Simulation summary

| compound | space group | case | functional | remark | result |
|---|---|---|---|---|---|
| orthorhombic Pd8Ge2As | Immm, no. 71 | - | r2SCAN meta-GGA | - | interband ε2 (0.5 eV) 73; interband ε2 (0.75 eV) 53; interband ε2 (1 eV) 53; interband ε2 (1.25 eV) 37; interband ε2 (1.5 eV) 30; interband ε2 (2 eV) 19 |
| monoclinic SrCa3V4O12 | Pm, no. 6 | - | HSE06 hybrid DFT | - | electronic permittivity 5.80; refractive index 2.41; birefringence 0.119; reflectance below the gap 0.171; electronic polarisability 32.2 Å³ per formula unit |
| orthorhombic IrCuAl2 | Cmme, no. 67 | Sb(Ir), 1-in-8 replacement | r2SCAN meta-GGA | - | density of states within about 0.4 eV of the Fermi level 0.276 states/eV per atom |
| Li2Ni3F8 | C2/m | - | r2SCAN+U | - | mean Bader basin volume (Li) 3.2 Å³; mean Bader basin volume (Ni) 8.7 Å³; mean Bader basin volume (F) 14.0 Å³ |
| FrLuSe2 | R-3m | - | r2SCAN+rVV10 shifted to the HSE06 gap | - | calculated onset above band gap 0.38 eV; onset of direct absorption at 10 per μm 3.37 eV; direct absorption at 589 nm 0.00 per μm; efficiency of an ideal solar cell 0.5 μm thick by direct absorption 4.7 % |
| monoclinic Sr8PtAu2N | P2/m, no. 10 | - | r2SCAN meta-GGA | - | volume 36 Å³/atom |
| monoclinic In3SnI5 | C2/c, no. 15 | 119Sn Mössbauer spectrum | r2SCAN+rVV10 | - | isomer shift against CaSnO3 or SnO2 (Sn) 3.90 mm/s; quadrupole splitting (Sn) 0.16 mm/s; field gradient Vzz (Sn) -1.74 ×10²¹ V/m²; field gradient's asymmetry (Sn) 0.81 |
| orthorhombic MgPtPdAg | Pmmm, no. 47 | Mg(Pd)^0, 32-atom supercell, referenced to the pure elements | r2SCAN meta-GGA | - | formation energy -0.6 eV |
| monoclinic Y2Rh2Sn | C2/c, no. 15 | - | r2SCAN meta-GGA | - | formation energy -0.9 eV/atom |
| orthorhombic LiNiPaO4 | Imma, no. 74 | - | r2SCAN+U shifted to the HSE06 gap | - | refractive index at 589 nm (along a) 1.87; refractive index at 589 nm (along b) 2.03; refractive index at 589 nm (along c) 2.03 |
| monoclinic Cs2TlPu3O12 | C2/m, no. 12 | - | r2SCAN+U | - | electrons per atom (filled shells, Pu 6d) 1.6; band centre from the valence band top (filled shells, Pu 6d) -3.94 eV; electrons per atom (filled shells, Pu 5f) 4.8; band centre from the valence band top (filled shells, Pu 5f) -2.32 eV; electrons per atom (filled shells, O 2p) 4.5; band centre from the valence band top (filled shells, O 2p) -2.84 eV |
| CaGeF6 | P312 | - | r2SCAN meta-GGA | - | formation energy -3.3 eV/atom |
| monoclinic Ba3Co2RuO9 | Cm, no. 8 | temp. 600 K | r2SCAN+U | - | frequency below which heat is carried (50%) 57 cm-1; frequency below which heat is carried (90%) 246 cm-1 |
| scheelite-type hafnium germanate | - | Ru(Hf), 1-in-4 replacement | PBEsol+DMFT | - | largest lasting moment of a d shell in the paramagnet 1.781 μB; largest instantaneous moment of a d shell 2.107 μB |
| CaScNi2Ga | Imm2 | - | r2SCAN meta-GGA | - | plasma frequency 4.08 eV; rms Fermi velocity 3.89 ×10⁵ m/s; resistivity times mean free path 13.0 ×10⁻¹⁶ Ω m²; lowest plasma frequency 2.65 eV; highest plasma frequency 5.65 eV; resistivity times mean free path along best axis 7.93 ×10⁻¹⁶ Ω m² |
| WSe2(0001) deposited on ZnO(0001)A | - | - | r2SCAN+rVV10 with HSE06 band edges | - | valence offset (film less substrate) 0.458 eV; conduction offset (film less substrate) -0.648 eV |
| Fm-3m Ag(111) on P6322 BaAl2O4(0001) | - | - | r2SCAN+rVV10 | - | shortest distance across 2.60 Å; interface dipole 0.509 eV |
| AuGaTe | P21/c | - | r2SCAN+rVV10 shifted to the HSE06 gap | - | refractive index at long wavelengths 4.26; electronic permittivity 18.1; refractive index at 589 nm 5.20; birefringence at long wavelengths 1.527; birefringence at 589 nm 1.932; onset of direct absorption at 1 per μm 0.88 eV |
| triclinic C16H10BrNO2 | P-1, no. 2 | - | r2SCAN+rVV10 | - | elastic constant (C11) 16.4 GPa; elastic constant (C12) 10.4 GPa; elastic constant (C13) 4.4 GPa; elastic constant (C22) 34.7 GPa; elastic constant (C23) 4.2 GPa; elastic constant (C33) 19.2 GPa |
| orthorhombic Sn5Ge3O8 | Pmm2, no. 25 | - | r2SCAN+rVV10 | - | calculated smallest direct gap 0.381 eV |
| monoclinic Ca2NbMoO6 | P21/c, no. 14 | temp. 600 K | r2SCAN+U | - | frequency below which heat is carried (50%) 78 cm-1; frequency below which heat is carried (90%) 257 cm-1 |
| Cmcm ZrGe2(010) on P-4m2 InGaSb2(100) [zincblende (110)] | - | - | r2SCAN+rVV10 | this method failed a lab check: work of separation | work of separation 1.36 J/m² |
| Fm-3m VN(100) on R-3m PdCoO2(0001), fit 2 | - | - | r2SCAN+rVV10 | - | work of separation 3.25 J/m²; shortest distance across 2.03 Å; contact potential -0.688 eV |
| orthorhombic ScNbF7 | Fmmm, no. 69 | - | r2SCAN+rVV10 | - | volume 13 Å³/atom |
| orthorhombic BaWSe4 | Pnma, no. 62 | - | HSE06 hybrid DFT | - | calculated least direct gap 1.60 eV |
| Tm2ReC2 | Pnma | - | r2SCAN meta-GGA | - | field gradient Vzz (Re) -46.9 ×10²¹ V/m²; field gradient's asymmetry (Re) 0.62; quadrupole coupling size (Re) 2200 MHz; highest NQR line (Re) 620 MHz |
| monoclinic barium gadolinium fluoride | C2/c, no. 15 | temp. 300 K | r2SCAN meta-GGA | - | frequency below which heat is carried (50%) 50 cm-1; frequency below which heat is carried (90%) 179 cm-1 |
| monoclinic BaSrGaGeN | P21/m, no. 11 | temp. 300 K | r2SCAN+rVV10 | - | lattice thermal conductivity within one 100 nm grain (a) 1.6 W/(m K); lattice thermal conductivity within one 100 nm grain (b) 3.4 W/(m K); lattice thermal conductivity within one 100 nm grain (c) 1.4 W/(m K) |
| monoclinic CsNiNpSe3 | P21/m, no. 11 | - | r2SCAN+rVV10 | - | states at Fermi level with spin-orbit coupling 0.34 per eV per atom |
| rhombohedral Rb3PbPu3S8 | R-3m, no. 166 | - | r2SCAN+rVV10 | - | mean Bader basin volume (Rb) 28.8 Å³; mean Bader basin volume (Pb) 24.4 Å³; mean Bader basin volume (Pu) 19.6 Å³; mean Bader basin volume (S) 32.9 Å³ |
| rhombohedral YGa3(BO3)3(OH)3 | R3, no. 146 | - | r2SCAN meta-GGA | - | formation energy -2.3 eV/atom |
| tetragonal HfTa2Ir9 | P4/mmm, no. 123 | - | r2SCAN meta-GGA | - | mean interband ε2 from 800 to 2500 nm 27 |